DFT-r2SCAN run on Nd2MgIrO6 in P2_1/c, monoclinic (remark: without LO-TO splitting) finished: maximum zone-center phonon frequency (no LO-TO splitting) = 693 1/cm
DFT-PBEsol run on CuAgCoBr4 in I-4 (remark: without LO-TO splitting) finished: maximum zone-center phonon frequency (no LO-TO splitting) = 240 1/cm
HISS run on SrCu2SiS4 in I-42m, +1.2% biaxial strain in the (001) plane (remark: without LO-TO splitting) finished: maximum zone-center phonon frequency (no LO-TO splitting) = 545 1/cm
DFT-HSE06 run on RhIn2 in Cmc2_1, orthorhombic, +1.5% axial strain in the [001] direction (remark: without LO-TO splitting) finished: maximum zone-center phonon frequency (no LO-TO splitting) = 223 1/cm
DFT-PBEsol run on AgInSn in Cm (remark: without LO-TO splitting) finished: maximum zone-center phonon frequency (no LO-TO splitting) = 112 1/cm
MACE-MPA-0 (machine-learned potential) run on TiHfIn in P4/nmm, tetragonal (remark: without LO-TO splitting) finished: maximum zone-center phonon frequency (no LO-TO splitting) = 193 1/cm
DFT-r2SCAN run on Ga2AlBSb4 in P3m1, trigonal (remark: without LO-TO splitting) finished: maximum zone-center phonon frequency (no LO-TO splitting) = 529 1/cm
DFT-r2SCAN run on VPd7 in I4/mmm, tetragonal, +2% strain along [110], no Poisson relaxation (remark: without LO-TO splitting) finished: maximum zone-center phonon frequency (no LO-TO splitting) = 221 1/cm
DFT-r2SCAN run on Sr6PtAg in Amm2, orthorhombic (remark: without LO-TO splitting) finished: maximum zone-center phonon frequency (no LO-TO splitting) = 124 1/cm
DFT-r2SCAN run on rhombohedral LaGaO3 in R-3c, +2.4% uniaxial strain along [1-100] (remark: without LO-TO splitting) finished: maximum zone-center phonon frequency (no LO-TO splitting) = 705 1/cm
BLYP run on Cs2MgI4 in I4/mmm (remark: without LO-TO splitting) finished: maximum zone-center phonon frequency (no LO-TO splitting) = 170 1/cm
sX-LDA run on zinc-blende BeS in F-43m, +1% biaxial strain in the (110) plane (remark: without LO-TO splitting) finished: maximum zone-center phonon frequency (no LO-TO splitting) = 588 1/cm